Simulation summary

* Cs₂Cr₄O₁₃ (P2₁/c): r2SCAN shifted to the HSE06 gap onset of direct absorption at 1 per μm 3.36 eV, calculated onset above band gap 0.12 eV, onset of direct absorption at 10 per μm 3.85 eV, direct absorption at 589 nm 0.00 per μm, efficiency of an ideal solar cell 0.5 μm thick by direct absorption 1.4 %